* orthorhombic B<sub>4</sub>CoMn in Pmm2, no. 25: DFT (PBEsol) volume of the conventional unit cell 45.79 Å³, number of formula units Z 1
* orthorhombic Ag<sub>2</sub>NbTaTe<sub>5</sub> in Cmc2<sub>1</sub>, no. 36: r²SCAN+rVV10 unit cell volume 879.1 Å³, number of atoms in the cell 36
* rhombohedral Ba<sub>2</sub>FLiO<sub>2</sub> in R-3m, no. 166: DFT (PBEsol) unit cell volume (hexagonal axes, Z = 3) 377.2 Å³
* baddeleyite-type titanium dioxide in P2<sub>1</sub>/c, no. 14: CHGNet 0.3.0 (machine-learned potential) unit cell volume 122.5 Å³, number of atoms in the cell 12
* Sc2RhSn in P4/mmm: r2SCAN meta-GGA unit cell volume (Z = 1) 78.54 Å³, volume per atom 19.64 Å³
* tetragonal H (hydrogen) in I4/mmm, no. 139: r²SCAN+D3(BJ) (remark: doubtful: it relaxed to a cell whose proportions differ from the given one's by over 8%) cell volume (4 atoms) 34.25 Å³, volume per atom 8.561 Å³
* tetragonal Ba<sub>2</sub>F<sub>2</sub>O in P4<sub>2</sub>/mcm, no. 132: r2SCAN meta-GGA volume of the unit cell 249.3 Å³, number of atoms in the cell 10, volume per atom 24.93 Å³
* Cu2ZnSiSeS3 in P1: HSE06 hybrid DFT unit cell volume (8 atoms) 152.7 Å³, volume per atom 19.09 Å³